Zn16AgSc2 (space group R3m) was studied in r²SCAN, where its reflectivity (450 nm) equals 61 %, its reflectivity (550 nm) equals 56 %, its reflectivity (633 nm) equals 55 % and its reflectivity (650 nm) equals 55 %.
Ga2Mg4Ba (space group Cmmm) was studied in r²SCAN, where its reflectivity (450 nm) equals 60 %, its reflectivity (550 nm) equals 63 %, its reflectivity (633 nm) equals 63 % and its reflectivity (650 nm) equals 62 %.
Within r²SCAN, RhTbSi3 (space group I4mm) is found to have a reflectivity (450 nm) of 54 %, a reflectivity (550 nm) of 54 %, a reflectivity (633 nm) of 56 % and a reflectivity (650 nm) of 57 %.
Zr2TiN3 (space group Immm) was studied in r²SCAN, where its reflectivity (450 nm) equals 46 %, its reflectivity (550 nm) equals 73 %, its reflectivity (633 nm) equals 84 % and its reflectivity (650 nm) equals 86 %.
Within r²SCAN, AgAl4 (space group Immm) is found to have a reflectivity (450 nm) of 81 %, a reflectivity (550 nm) of 80 %, a reflectivity (633 nm) of 79 % and a reflectivity (650 nm) of 80 %.
Within r²SCAN, CeEuN2 (space group R-3m) is found to have a reflectivity (450 nm) of 27 %, a reflectivity (550 nm) of 31 %, a reflectivity (633 nm) of 31 % and a reflectivity (650 nm) of 30 %.
SnAgMg (space group I4/mmm) was studied in r²SCAN, where its reflectivity (450 nm) equals 81 %, its reflectivity (550 nm) equals 85 %, its reflectivity (633 nm) equals 87 % and its reflectivity (650 nm) equals 87 %.
LiPd2Pb (space group Fm-3m) was studied in r²SCAN, where its reflectivity (450 nm) equals 38 %, its reflectivity (550 nm) equals 44 %, its reflectivity (633 nm) equals 64 % and its reflectivity (650 nm) equals 68 %.
AlZnMg (space group Imma) was studied in r²SCAN, where its reflectivity (450 nm) equals 82 %, its reflectivity (550 nm) equals 80 %, its reflectivity (633 nm) equals 81 % and its reflectivity (650 nm) equals 81 %.
Ca2As2Te (space group I4/mmm) was studied in r²SCAN+rVV10, where its reflectivity (450 nm) equals 24 %, its reflectivity (550 nm) equals 62 %, its reflectivity (633 nm) equals 67 % and its reflectivity (650 nm) equals 67 %.
Ti2GeC MAX phase (space group P63/mmc) was studied in r²SCAN, where its reflectivity (450 nm) equals 47 %, its reflectivity (550 nm) equals 49 %, its reflectivity (633 nm) equals 48 % and its reflectivity (650 nm) equals 49 %.
Fe2TiZr (space group P4/mmm) was studied in r²SCAN, where its reflectivity (450 nm) equals 48 %, its reflectivity (550 nm) equals 50 %, its reflectivity (633 nm) equals 50 % and its reflectivity (650 nm) equals 51 %.
Within r²SCAN, Sr2Pd3PtSn4 (space group P-4m2) is found to have a reflectivity (450 nm) of 45 %, a reflectivity (550 nm) of 62 %, a reflectivity (633 nm) of 70 % and a reflectivity (650 nm) of 71 %.
Within r²SCAN, InPdHfMg (space group F-43m) is found to have a reflectivity (450 nm) of 35 %, a reflectivity (550 nm) of 39 %, a reflectivity (633 nm) of 46 % and a reflectivity (650 nm) of 48 %.
Within r²SCAN, Pt2FeHf6 (space group Amm2) is found to have a reflectivity (450 nm) of 53 %, a reflectivity (550 nm) of 52 %, a reflectivity (633 nm) of 54 % and a reflectivity (650 nm) of 54 %.
Within r²SCAN, InTa2C (space group P63/mmc) is found to have a reflectivity (450 nm) of 46 %, a reflectivity (550 nm) of 45 %, a reflectivity (633 nm) of 44 % and a reflectivity (650 nm) of 45 %.
Within r²SCAN, Ba2Pd6SbTe (space group C2/m) is found to have a reflectivity (450 nm) of 47 %, a reflectivity (550 nm) of 48 %, a reflectivity (633 nm) of 48 % and a reflectivity (650 nm) of 48 %.
Within r²SCAN, MoWV2C3 (space group Cm) is found to have a reflectivity (450 nm) of 52 %, a reflectivity (550 nm) of 53 %, a reflectivity (633 nm) of 54 % and a reflectivity (650 nm) of 55 %.
Sn2CuPdBa (space group I-4m2) was studied in r²SCAN, where its reflectivity (450 nm) equals 43 %, its reflectivity (550 nm) equals 42 %, its reflectivity (633 nm) equals 48 % and its reflectivity (650 nm) equals 50 %.
Within r²SCAN, SnGaLa (space group Cc) is found to have a reflectivity (450 nm) of 52 %, a reflectivity (550 nm) of 49 %, a reflectivity (633 nm) of 50 % and a reflectivity (650 nm) of 49 %.
Within r²SCAN, CuPt5Mg6 (space group P2/m) is found to have a reflectivity (450 nm) of 62 %, a reflectivity (550 nm) of 62 %, a reflectivity (633 nm) of 67 % and a reflectivity (650 nm) of 67 %.
Within r²SCAN, AlPtCu2 (space group I-4m2) is found to have a reflectivity (450 nm) of 49 %, a reflectivity (550 nm) of 61 %, a reflectivity (633 nm) of 68 % and a reflectivity (650 nm) of 69 %.
Ni2CoLa (space group R3m) was studied in r²SCAN, where its reflectivity (450 nm) equals 54 %, its reflectivity (550 nm) equals 56 %, its reflectivity (633 nm) equals 57 % and its reflectivity (650 nm) equals 58 %.
Y2ZrIr2 (space group Immm) was studied in r²SCAN, where its reflectivity (450 nm) equals 51 %, its reflectivity (550 nm) equals 53 %, its reflectivity (633 nm) equals 55 % and its reflectivity (650 nm) equals 55 %.